According to r2SCAN, Mg4NiGa in I422 has a cell volume (Z = 2) of 217.7 Å³ and a volume per atom of 18.14 Å³.

According to SevenNet-0 (machine-learned potential), SrCa2N2 in P-3m1 has a unit cell volume (5 atoms) of 94.79 Å³.

At the r²SCAN0 level, RbLi3F4 in P-62c shows a volume of the conventional unit cell of 228.2 Å³ and a number of formula units Z of 2.

According to MS1, Hg3PtSn8 in Pm-3m has a volume of the conventional unit cell of 320.7 Å³, a number of formula units Z of 1 and a volume per atom of 26.73 Å³.

At the r²SCAN+rVV10 level, Cs2(NO3)Cl in Pnma shows a cell volume V (Z = 4) of 658.3 Å³.

At the PBE+D3(BJ) level, Sc2Sb2SeTe5 in R3m shows a volume of the conventional unit cell (hexagonal axes, 30 atoms) of 864.3 Å³ and a volume per atom of 28.81 Å³.

At the r2SCAN level, TaW3Pt2 in Cmmm shows a conventional cell volume (Z = 2) of 190.2 Å³.

According to PET-OMAD-S+D3(BJ) (machine-learned potential), AlO in Imm2 has a unit-cell volume (Z = 4) of 115.5 Å³.

According to HSE06, Sr4CaO(O2)4 in I4/mmm has a conventional cell volume (28 atoms) of 394.5 Å³.

According to TM, TiBiTe2 in P-6m2 has a cell volume V of 112.9 Å³ and a number of formula units Z of 1.

According to PBEsol, NbRuIrCo in Pmmm has a cell volume V (4 atoms) of 54.16 Å³.

According to EAM (force field), AlCu in R-3m (remark: doubtful: it relaxed to a cell whose proportions differ from the given one's by over 8%) has a volume of the unit cell (hexagonal axes, Z = 3) of 86.50 Å³.